| Compound | Symmetry | Case | Method | Remark | Result |
|---|---|---|---|---|---|
| β-B2O3 | Cmc21 | interstitial copper (Cu_i) | HSE | further charges may be stable | charge-state transition level (+2/+1) referenced to the VBM 2.11 eV; charge-state transition level (+2/+1) under the CBM 8.53 eV; charge-state transition level (+1/−1) referenced to the VBM 6.80 eV; charge-state transition level (+1/−1) under the CBM 3.84 eV |
| BaIn2Sn6 | Immm | - | r²SCAN | - | volume per atom 32.2 Å³ per atom |
| YZnGa3 | - | (100)-oriented film, about 8 Å thick, with In for the outermost Ga | HSEsol | - | electronic DOS in a window of about ±0.2 eV centered on the Fermi energy 0.296 states/eV per atom |
| ZnCN2 | I-42d | CB electrons | r2SCAN + SOC | - | (S²σ/τ)_max at room temperature 3.7 ×10¹⁰ W/(m K² s); (S²σ/τ)_max at T = 600 K 10 ×10¹⁰ W/(m K² s); (S²σ/τ)_max at T = 900 K 18 ×10¹⁰ W/(m K² s) |
| TiTaNbW | F-43m | - | r²SCAN | - | incompressibility 192 GPa |
| Ir2Si/silicon(110) Schottky contact, with Sc segregated at the interface | - | - | r2SCAN with HSE06 band edges | this method failed its lab check | E_c − E_F at the interface 0.76 eV; E_F − E_v at the interface 0.36 eV |
| MnIn2 | P4/mmm | - | HSE | - | ΔE_f 0.03 eV/atom |
| ZrCu2 | P4/nmm | - | the learned potential PET-MAD, at its own relaxed structure and not DFT's | - | V_0 (MLIP-relaxed structure) 15.53 Å³ per atom; E_f (MLIP energies, MLIP-relaxed geometries) -0.107 eV/atom; machine-learned force field energy above the hull of competing phases at MLFF-optimised geometries 77 meV/atom |
| AgCd2GaTe4 | I-42m | neutral Cd vacancy, Cd-rich | r2SCAN+rVV10 | - | formation energy without structural relaxation 2.78 eV; total moment difference (final − initial) 0.0 μ_B |
| B2 MnPd | - | +5.4% shear strain between [110] and [001] | PBEsol+DMFT | not the ground state | maximum dynamically screened moment of a d shell in the paramagnetic state 3.976 μ_B; maximum equal-time d-shell moment 4.052 μ_B |
| Ba5Ti2N6 | P-1 | - | r²SCAN | - | maximum polar LO phonon wavenumber 765 1/cm |
| ReAlSi | P4/nmm | - | r2SCAN shifted to the HSE06 gap | - | ordinary index n_o at 589 nm (E ⊥ c) 4.23; real part of the refractive index for E ∥ c at 589 nm 4.79 |
| InTlF6 | R-3 | - | mBEEF | - | calculated E_gap 3.41 eV |
| TaRuCoZn | F-43m | - | GGA-PBEsol | - | second-order elastic constant C44 119.3 GPa; ν_VRH 0.317; speed of sound (longitudinal, polycrystalline) 5.461 km s⁻¹; v_t (polycrystal) 2.828 km s⁻¹; Debye temperature (elastic) 396.7 K |
| BaYAuTe3 | Pnma | - | r2SCAN+rVV10 | - | average atomic basin volume of barium from Bader analysis 27.9 Å^3; average atomic basin volume of yttrium from Bader analysis 16.2 Å^3; average atomic basin volume of gold from Bader analysis 25.9 Å^3; average atomic basin volume of tellurium from Bader analysis 40.0 Å^3 |
| Ge6STe5 | P-3m1 | - | HISS+SOC | - | calculated min. direct gap 0.350 eV |
| Ni3Ge2S2 | R-3m | - | r²SCAN | - | shear modulus μ 40.2 GPa; elastic modulus 105 GPa; Poisson's ratio (μ) 0.31; density ρ 6.30 g cm⁻³; hydrostatic bulk modulus 87.7 GPa; universal anisotropic index 0.83 |
| Ca2Pt2Ga3Sn | Cm | Sn-119 Moessbauer spectrometry | r²SCAN | - | isomer shift (IS) at the Sn site relative to CaSnO3 or SnO2 1.83 mm/s; Sn quadrupole splitting -0.79 mm/s; electric field gradient V_zz at Sn 9.57 ×10²¹ V/m²; tin electric field gradient (EFG) asymmetry parameter 0.02 |
| FeRu2Al3 | P4/mmm | - | r²SCAN | - | bare conduction-electron plasma energy E_p 3.91 eV; energy of the lowest plasmon mode 21.59 eV; solar absorptance of an opaque sample 45 %; visible transmittance T_vis at a film thickness of 10 nm 28 %; mean imaginary part of the interband dielectric function from 800 to 2500 nm 28 |
| ScZr2Ni2 | C2/m | - | r²SCAN | - | 3d orbital population per Sc atom (occupied states) 1.8; band center ε_3d − E_F of occupied Sc states -1.47 eV; 4d orbital population per Zr atom (occupied states) 3.2; band center ε_4d − E_F of occupied Zr states -1.97 eV; 3d orbital population per Ni atom (occupied states) 8.8; band center ε_3d − E_F of occupied Ni states -2.40 eV |
| InP0.875As0.125/Al0.125In0.875P grown on InP(001) | - | - | HSE06 + SOC | - | conduction band discontinuity ΔE_c (positive if higher in Al0.125In0.875P) 0.225 eV; valence band discontinuity ΔE_v (positive if higher in InP0.875As0.125) 0.114 eV; calculated bandgap of InP0.875As0.125 1.234 eV; calculated bandgap of Al0.125In0.875P 1.573 eV |
| C30H18N4 | P-1 | - | r2SCAN+rVV10 shifted to the HSE06 gap | - | n (λ = 589 nm, E at 50° to b) 3.25; refractive index at 35° from [001] at a wavelength of 589 nm 2.14; real part of the refractive index at 589 nm with the electric field 5° off the a axis 3.34 |
| RuIrF6 | R-3 | (0001) surface, ending in half a plane of Ir over 3 F, from the bulk band edges | r²SCAN | - | surface ionization potential (IP) 7.17 eV |
| AlNb on amorphous HfO2 | - | - | r2SCAN with HSE06 band edges | a learned potential made the glass; doubtful | E_F − E_v at the interface 4.227 eV |
| Ti2VGe2 | P4/mbm | - | r²SCAN | - | closest Ge–Ge contact distance 2.51 Å; distance between the nearest titanium and germanium atoms 2.55 Å; distance between the nearest vanadium and germanium atoms 2.57 Å |
| Heusler LaAu2In | Fm-3m | - | r²SCAN | - | Drude plasma energy ħΩ_p 5.83 eV; Fermi velocity v_F (rms) 8.35 ×10⁵ m/s; bulk resistivity × electron mean free path 12.6 ×10⁻¹⁶ Ω m² |
| MgZnO2 | I41/amd | - | r²SCAN | - | E_b (hydrogenic donor) 22.06 meV; hydrogenic donor radius 21.0 Å; ε_static (point-charge screening) 15.4 |
| wurtzite-stannite Ag2ZnSiS4 | - | zinc on the silver site (Zn_Ag), in the growth that favours it most | r2SCAN with HSE06 band edges | - | energy of formation for net charge +1 with the electron chemical potential at the VBM -0.33 eV; energy of formation for net charge -1 with the electron chemical potential at the VBM 4.51 eV |
| FeAl6 | Cmcm | nickel substituting for iron (Ni_Fe), 1 in 4 | r2SCAN+rVV10 | - | electronic DOS in a window of about ±0.4 eV centered on the Fermi energy 0.354 states/eV per atom |
| Ga2TeSeS | Cc | at 600 K | r2SCAN+rVV10 | - | lattice component of thermal conductivity (κ_l) 1.2 W/mK; monoisotopic lattice thermal conductivity 1.2 W/mK; κ_ph with boundary scattering for 100 nm grains 0.87 W/mK; phonon thermal diffusivity 0.77 mm²/s; constant-volume volumetric heat capacity ρc_v 1.54 MJ/(m³ K); heat-capacity-weighted anharmonic linewidth-to-frequency ratio in percent 4.1 |
| Na6VO5Br | F-43m | - | r²SCAN | - | average Bader charge of Na 0.86 e; average Bader charge of V 2.23 e; average Bader charge of O -1.30 e; average Bader charge of Br -0.89 e |
| C8H15N3O2S | P-1 | - | r2SCAN+rVV10 | - | volume per atom 8.6 Å³ per atom |